Within PET-OMAD-S (machine-learned potential), GaSr2SbO6 [Fm-3m, cubic] is found to have a cell volume of 489.5 Å³, a number of atoms in the cell of 40 and a volume per atom of 12.24 Å³. Within GGA-PBE, B1 lanthanum arsenide is found to have a cell volume (Z = 4) of 237.5 Å³. BiAl2Sc2Sb [I4mm, tetragonal] was studied in r²SCAN, where its cell volume equals 268.9 Å³ and its number of formula units Z equals 2. TaSi3C4 [P3m1, trigonal] was studied in PET-OMAD-S (machine-learned potential), where its cell volume (Z = 1) equals 90.35 Å³ and its volume per atom equals 11.29 Å³. Within SevenNet-0+D3(BJ) (machine-learned potential), alpha-cesium tin iodide is found to have a cell volume of 233.5 Å³ and a number of formula units Z of 1. GaAlIn2S4 [I-42m, tetragonal] was studied in DFT-LDA, where its cell volume equals 343.8 Å³, its number of formula units Z equals 2 and its volume per atom equals 21.49 Å³. Within HSE12s, Co2TiZr2Si3 [Cmc21, orthorhombic] is found to have a cell volume of 466.5 Å³, a number of formula units Z of 4 and a volume per atom of 14.58 Å³. antimony sulfoiodide (SbSI) [C2/m, monoclinic] was studied in DFT-LDA, where its cell volume equals 335.3 Å³ and its number of atoms in the cell equals 12. Ru2GdB2 [Fddd, orthorhombic] was studied in GGA-PBEsol, where its cell volume equals 565.6 Å³ and its number of formula units Z equals 8. Within r²SCAN, antifluorite sodium sulfide is found to have a cell volume of 274.2 Å³ and a number of atoms in the cell of 12. Co2SrGe2 [I4/mmm, tetragonal] was studied in r²SCAN, where its cell volume (10 atoms) equals 179.2 Å³. Cr2HgMgO8 [C2/m, monoclinic] was studied in r2SCAN+rVV10, where its cell volume equals 316.6 Å³ and its number of formula units Z equals 2. Within rVV10, C10H10F6BrN2P [C2/m, monoclinic] is found to have a cell volume (Z = 2) of 693.8 Å³. face-centered cubic cobalt was studied in WC, where its cell volume (4 atoms) equals 41.71 Å³. Within SG4, ScLu2AlO6 [C2/m] is found to have a cell volume of 220.4 Å³, a number of formula units Z of 2 and a volume per atom of 11.02 Å³. Ga16Bi8TeS31 [P1, triclinic] was studied in r2SCANh, where its cell volume equals 1410 Å³ and its number of formula units Z equals 1.